Q: What does r2SCAN with HSE06 band edges give for Co on Mg's site in MgGeP2 in I-42d (in the growth that favours it most)?
A: The formation energy at the VBM for charge state +3 is 2.42 eV, the formation energy at the VBM for charge state +2 is 2.10 eV, the formation energy at the VBM for charge state +1 is 1.57 eV, the formation energy at the VBM for charge state 0 is 1.73 eV, the formation energy at the VBM for charge state -1 is 3.15 eV and the formation energy at the VBM for charge state -2 is 5.52 eV.

Q: What does r2SCAN with HSE06 band edges give for the oxygen self-interstitial (O_i) in sillenite-type Bi12TiO20 (at the allowed chemical potentials that minimize its formation energy) (remark: further charges may be stable)?
A: The formation energy at the VBM for charge state +1 is 1.43 eV, the formation energy at the VBM for charge state 0 is 2.25 eV, the formation energy at the VBM for charge state -1 is 3.78 eV and the formation energy at the VBM for charge state -2 is 5.17 eV.

Q: What does r2SCAN with HSE06 band edges give for a chromium atom occupying a calcium lattice site (CrCa) in Ba3Ca2Si2N6 in C2/c, no. 15 (at the allowed chemical potentials that minimize its formation energy) (remark: further charges may be stable)?
A: The formation energy at the VBM for charge state -2 is 8.05 eV.

Task: estimate the r2SCAN with HSE06 band edges result for Cl on F's site in LiBeN2H5F4 in Pna21 (site 4a at 0.2 0.89 0.8, in equilibrium with the phases into which the crystal would decompose).
Answer: formation energy at the VBM for charge state +1 -1.26 eV and formation energy at the VBM for charge state 0 1.01 eV